{"compound": "In3Te4", "space_group": "R-3m, rhombohedral", "method": "r²SCAN+rVV10", "electronic contribution to the heat capacity [J/(mol K)]": 0.7}